Calculated properties

ordered AgInTe1.5Se0.5 [C2]
functional: r²SCAN+rVV10
energy separation between the two highest valence bands: 0.04 eV

C29H33BNO2P [P1]
functional: r²SCAN+rVV10
energy separation between the two highest valence bands: 0.05 eV

AuBr3Fr [I4/mmm]
functional: r²SCAN+rVV10
energy separation between the two highest valence bands: 0.77 eV

BrErO [P4/nmm]
functional: r²SCAN+rVV10
energy separation between the two highest valence bands: 0.03 eV

strontium hexafluoroarsenate (Sr(AsF6)2) [Pm-3m]
functional: r2SCAN meta-GGA
energy separation between the two highest valence bands: 0.06 eV

GaLuO6Zn3 [R3m]
functional: r2SCAN meta-GGA
energy separation between the two highest valence bands: 0.00 eV

CaSnSr [P21/m]
functional: r2SCAN meta-GGA
energy separation between the two highest valence bands: 0.03 eV

HgCr2O7 [P32]
functional: r²SCAN+rVV10
energy separation between the two highest valence bands: 0.00 eV

C13H19NO2 [P-1]
functional: r²SCAN+rVV10
energy separation between the two highest valence bands: 0.08 eV

Br6CsNdSr [P-31c]
functional: r²SCAN+rVV10
energy separation between the two highest valence bands: 0.00 eV

N4OsSr2 [P21/m]
functional: r2SCAN meta-GGA
energy separation between the two highest valence bands: 0.16 eV

O3Sr [Aea2]
functional: r2SCAN meta-GGA
energy separation between the two highest valence bands: 0.42 eV

Ba2LaO6Sb [C2/m]
functional: r2SCAN meta-GGA
energy separation between the two highest valence bands: 0.03 eV

CuIrS4Sn [Imma]
functional: r2SCAN meta-GGA
energy separation between the two highest valence bands: 0.11 eV

C2H5N3S2 [P21]
functional: r²SCAN+rVV10
energy separation between the two highest valence bands: 0.00 eV

BCaKO3 [P63/mmc]
functional: r2SCAN meta-GGA
energy separation between the two highest valence bands: 0.00 eV

C12H10Li2O6 [C2/c]
functional: r²SCAN+rVV10
energy separation between the two highest valence bands: 0.28 eV

Tl2AuBr5 [C2/m]
functional: r²SCAN+rVV10
energy separation between the two highest valence bands: 0.04 eV

C8H7ClFNO [Cc]
functional: r²SCAN+rVV10
energy separation between the two highest valence bands: 0.00 eV

Cs2Ge2Se5 [C2/c]
functional: r²SCAN+rVV10
energy separation between the two highest valence bands: 0.00 eV

C30H32N2 [P-1]
functional: r²SCAN+rVV10
energy separation between the two highest valence bands: 0.19 eV

C28H34CdN6O10 [P-1]
functional: r²SCAN+rVV10
energy separation between the two highest valence bands: 0.02 eV

C10H8F2O2 [P1]
functional: r²SCAN+rVV10
energy separation between the two highest valence bands: 0.04 eV

Rb4BeH6 [Cm]
functional: r2SCAN meta-GGA
energy separation between the two highest valence bands: 0.27 eV

C11H16N4O [P-1]
functional: r²SCAN+rVV10
energy separation between the two highest valence bands: 0.02 eV

Ga2O6SnSr [R-3]
functional: r2SCAN meta-GGA
energy separation between the two highest valence bands: 0.00 eV

lithium beryllium phosphate (LiBePO4) [I-4]
functional: r2SCAN meta-GGA
energy separation between the two highest valence bands: 0.00 eV

AgAsO2 [C2]
functional: r2SCAN meta-GGA
energy separation between the two highest valence bands: 0.52 eV

Cu2MgSe2 [R-3m]
functional: r2SCAN meta-GGA
energy separation between the two highest valence bands: 0.00 eV

CuLa2S5Sc [Pnma]
functional: r2SCAN meta-GGA
energy separation between the two highest valence bands: 0.00 eV

ordered Cs1.5K0.5AuAs [Pm]
functional: r²SCAN+rVV10
energy separation between the two highest valence bands: 0.74 eV

BaCsPaS4 [I4mm]
functional: r²SCAN+rVV10
energy separation between the two highest valence bands: 0.21 eV